crystal & space group & system & theory & median of the optical transition energies [eV] \\
\hline
hafnium vanadium tungsten oxide (HfV₂WO₁₀) & P4 & at 10 GPa & GGA-PBEsol & 5.546 \\